Formula & Symmetry & Method & Computed band gap [eV] \\
\hline
La4S2TeSeH4 & C2/m, monoclinic & mBEEF & 2.5 \\